Computed values

Within r2SCAN+rVV10, CuInTiTe3 [P2_1/m] is found to have an energy above hull of 67 meV/atom, a cohesive energy of 3.70 eV/atom, a states at Fermi level of 0.11 per eV per atom, an unenhanced Sommerfeld coefficient of 1.56 mJ/(mol K²), a density of 6.45 g/cm³ and a formation energy with spin-orbit coupling of -0.486 eV/atom.
Within DFT (r2SCAN), Ba2Pd2Al3 [C2/m] is found to have an energy above hull of 26 meV/atom, a cohesive energy of 3.91 eV/atom, a states at Fermi level of 0.56 per eV per atom, an unenhanced Sommerfeld coefficient of 9.31 mJ/(mol K²) and a density of 5.52 g/cm³.
La6RhIn2 [P-62m] was studied in DFT (r2SCAN), where its energy above hull equals 40 meV/atom, its cohesive energy equals 4.27 eV/atom, its states at Fermi level equals 1.09 per eV per atom, its unenhanced Sommerfeld coefficient equals 23.13 mJ/(mol K²) and its density equals 6.73 g/cm³.
Within DFT (r2SCAN), Ca2Ir3PtSi4 [P-4m2] is found to have an energy above hull of 69 meV/atom, a cohesive energy of 5.95 eV/atom, a states at Fermi level of 0.56 per eV per atom, an unenhanced Sommerfeld coefficient of 13.1 mJ/(mol K²), a density of 9.52 g/cm³ and a formation energy with spin-orbit coupling of -0.947 eV/atom.
Within DFT (r2SCAN), V13Al3 [Amm2] is found to have an energy above hull of 87 meV/atom, a cohesive energy of 4.59 eV/atom, a states at Fermi level of 0.96 per eV per atom, an unenhanced Sommerfeld coefficient of 36.2 mJ/(mol K²) and a density of 5.58 g/cm³.
Within DFT (r2SCAN), TaMn3Rh4 [P4/mmm] is found to have an energy above hull of 0.0 meV/atom, a cohesive energy of 5.50 eV/atom, a states at Fermi level of 0.21 per eV per atom, an unenhanced Sommerfeld coefficient of 3.84 mJ/(mol K²), a density of 10.79 g/cm³ and a formation energy with spin-orbit coupling of -0.575 eV/atom.
Within DFT (r2SCAN), Rb(O2)2 [Cmce] is found to have an energy above hull of 0.0 meV/atom, a cohesive energy of 3.00 eV/atom, a states at Fermi level of 0.39 per eV per atom, an unenhanced Sommerfeld coefficient of 4.60 mJ/(mol K²) and a density of 2.62 g/cm³.
LaPdGaGe2 [I-4m2] was studied in DFT (r2SCAN), where its energy above hull equals 55 meV/atom, its cohesive energy equals 4.42 eV/atom, its states at Fermi level equals 0.22 per eV per atom, its unenhanced Sommerfeld coefficient equals 2.60 mJ/(mol K²) and its density equals 7.68 g/cm³.
Within DFT (r2SCAN), LaRuRhP2 [I-4m2] is found to have an energy above hull of 5 meV/atom, a cohesive energy of 5.68 eV/atom, a states at Fermi level of 0.35 per eV per atom, an unenhanced Sommerfeld coefficient of 4.05 mJ/(mol K²) and a density of 7.51 g/cm³.
Within DFT (r2SCAN), Ba5Al [C2/m] is found to have an energy above hull of 32 meV/atom, a cohesive energy of 2.35 eV/atom, a states at Fermi level of 0.85 per eV per atom, an unenhanced Sommerfeld coefficient of 12.00 mJ/(mol K²) and a density of 3.53 g/cm³.
NdOs4B4 [P4_2/n] was studied in DFT (r2SCAN) (remark: 4f levels left out), where its energy above hull equals 0.0 meV/atom, its states at Fermi level equals 0.71 per eV per atom, its unenhanced Sommerfeld coefficient equals 15.03 mJ/(mol K²), its density equals 13.7 g/cm³ and its formation energy with spin-orbit coupling equals -0.421 eV/atom.
YbTa2B6 [P6/mmm] was studied in DFT (r2SCAN), where its energy above hull equals 0.0 meV/atom, its cohesive energy equals 6.88 eV/atom, its states at Fermi level equals 0.28 per eV per atom, its unenhanced Sommerfeld coefficient equals 5.94 mJ/(mol K²), its density equals 11.38 g/cm³ and its formation energy with spin-orbit coupling equals -0.768 eV/atom.
CaCu2GaSi [Imm2] was studied in DFT (r2SCAN), where its energy above hull equals 60 meV/atom, its cohesive energy equals 3.81 eV/atom, its states at Fermi level equals 0.35 per eV per atom, its unenhanced Sommerfeld coefficient equals 4.10 mJ/(mol K²) and its density equals 5.23 g/cm³.
Within DFT (r2SCAN), Mg3RhAu [Cmcm] is found to have an energy above hull of 46 meV/atom, a cohesive energy of 3.27 eV/atom, a states at Fermi level of 0.35 per eV per atom, an unenhanced Sommerfeld coefficient of 4.20 mJ/(mol K²), a density of 7.31 g/cm³ and a formation energy with spin-orbit coupling of -0.482 eV/atom.
Sr2InBi4 [I4/mmm] was studied in r2SCAN+rVV10, where its energy above hull equals 77 meV/atom, its cohesive energy equals 2.95 eV/atom, its states at Fermi level equals 0.37 per eV per atom, its unenhanced Sommerfeld coefficient equals 6.09 mJ/(mol K²), its density equals 7.88 g/cm³ and its formation energy with spin-orbit coupling equals -0.579 eV/atom.
ScHfIn6 [P4/mmm] was studied in DFT (r2SCAN), where its energy above hull equals 44 meV/atom, its cohesive energy equals 3.36 eV/atom, its states at Fermi level equals 0.31 per eV per atom, its unenhanced Sommerfeld coefficient equals 5.92 mJ/(mol K²), its density equals 8.46 g/cm³ and its formation energy with spin-orbit coupling equals -0.270 eV/atom.
La2NbO5 [Pnma] was studied in DFT (r2SCAN), where its energy above hull equals 91 meV/atom, its cohesive energy equals 6.94 eV/atom, its states at Fermi level equals 0.17 per eV per atom, its unenhanced Sommerfeld coefficient equals 3.12 mJ/(mol K²) and its density equals 5.86 g/cm³.
Ba2CoAuN [P4/mmm] was studied in DFT (r2SCAN), where its energy above hull equals 35 meV/atom, its cohesive energy equals 4.02 eV/atom, its states at Fermi level equals 0.44 per eV per atom, its unenhanced Sommerfeld coefficient equals 5.15 mJ/(mol K²), its density equals 7.59 g/cm³ and its formation energy with spin-orbit coupling equals -0.607 eV/atom.
Within DFT (r2SCAN), Mg2Zr3Au3 [P6_3/mcm] is found to have an energy above hull of 6 meV/atom, a cohesive energy of 4.37 eV/atom, a states at Fermi level of 0.50 per eV per atom, an unenhanced Sommerfeld coefficient of 9.36 mJ/(mol K²), a density of 9.58 g/cm³ and a formation energy with spin-orbit coupling of -0.566 eV/atom.
V6CrCo [Cmmm] was studied in DFT (r2SCAN), where its energy above hull equals 36 meV/atom, its cohesive energy equals 4.57 eV/atom, its states at Fermi level equals 0.80 per eV per atom, its unenhanced Sommerfeld coefficient equals 15.20 mJ/(mol K²) and its density equals 6.95 g/cm³.
LaPtAgSn2 [P4/nmm] was studied in DFT (r2SCAN), where its energy above hull equals 0.0 meV/atom, its cohesive energy equals 4.58 eV/atom, its states at Fermi level equals 0.35 per eV per atom, its unenhanced Sommerfeld coefficient equals 4.15 mJ/(mol K²), its density equals 9.58 g/cm³ and its formation energy with spin-orbit coupling equals -0.769 eV/atom.
Within DFT (r2SCAN), ZrNbCr4 [F-43m] is found to have an energy above hull of 156 meV/atom, a cohesive energy of 4.19 eV/atom, a states at Fermi level of 0.55 per eV per atom, an unenhanced Sommerfeld coefficient of 7.74 mJ/(mol K²) and a density of 7.57 g/cm³.
BaCaSi4 [Pbam] was studied in DFT (r2SCAN), where its energy above hull equals 102 meV/atom, its cohesive energy equals 4.14 eV/atom, its states at Fermi level equals 0.45 per eV per atom, its unenhanced Sommerfeld coefficient equals 6.42 mJ/(mol K²) and its density equals 3.38 g/cm³.
Mg2Pd5Ag [Pbam] was studied in DFT (r2SCAN), where its energy above hull equals 20 meV/atom, its cohesive energy equals 3.79 eV/atom, its states at Fermi level equals 0.60 per eV per atom, its unenhanced Sommerfeld coefficient equals 11.28 mJ/(mol K²) and its density equals 9.21 g/cm³.
C8H4Cl2S8 [C2/m] was studied in r2SCAN+rVV10, where its energy above hull equals 257 meV/atom, its cohesive energy equals 4.35 eV/atom, its states at Fermi level equals 0.07 per eV per atom, its unenhanced Sommerfeld coefficient equals 4.0 mJ/(mol K²) and its density equals 2.10 g/cm³.
Within DFT (r2SCAN), SrMg4Al [Pmma] is found to have an energy above hull of 47 meV/atom, a cohesive energy of 2.11 eV/atom, a states at Fermi level of 0.34 per eV per atom, an unenhanced Sommerfeld coefficient of 4.86 mJ/(mol K²) and a density of 2.22 g/cm³.
Within DFT (r2SCAN), ordered YIr2Ga1.5Al0.5 [P-4m2] is found to have an energy above hull of 49 meV/atom, a cohesive energy of 5.74 eV/atom, a states at Fermi level of 0.40 per eV per atom, an unenhanced Sommerfeld coefficient of 4.75 mJ/(mol K²), a density of 10.97 g/cm³ and a formation energy with spin-orbit coupling of -0.835 eV/atom.
Within DFT (r2SCAN), Nb4GaGe [P4/mcc] is found to have an energy above hull of 59 meV/atom, a cohesive energy of 5.79 eV/atom, a states at Fermi level of 0.62 per eV per atom, an unenhanced Sommerfeld coefficient of 8.82 mJ/(mol K²) and a density of 8.35 g/cm³.
Within DFT (r2SCAN), La2Ce3YN6 [C2/m] is found to have an energy above hull of 18 meV/atom, a cohesive energy of 6.06 eV/atom, a states at Fermi level of 0.56 per eV per atom, an unenhanced Sommerfeld coefficient of 15.7 mJ/(mol K²) and a density of 7.20 g/cm³.
Within DFT (r2SCAN), BaPt2Ge2 [Cmcm] is found to have an energy above hull of 20 meV/atom, a cohesive energy of 5.06 eV/atom, a states at Fermi level of 0.27 per eV per atom, an unenhanced Sommerfeld coefficient of 3.15 mJ/(mol K²), a density of 9.65 g/cm³ and a formation energy with spin-orbit coupling of -0.806 eV/atom.
PdVS2 [P-6m2] was studied in DFT (r2SCAN), where its energy above hull equals 100 meV/atom, its cohesive energy equals 4.49 eV/atom, its states at Fermi level equals 0.59 per eV per atom, its unenhanced Sommerfeld coefficient equals 5.56 mJ/(mol K²) and its density equals 5.78 g/cm³.
Within r2SCAN+rVV10, LaIrIn2Te [P4/mmm] is found to have an energy above hull of 95 meV/atom, a cohesive energy of 4.75 eV/atom, a states at Fermi level of 0.19 per eV per atom, an unenhanced Sommerfeld coefficient of 2.25 mJ/(mol K²), a density of 7.97 g/cm³ and a formation energy with spin-orbit coupling of -0.817 eV/atom.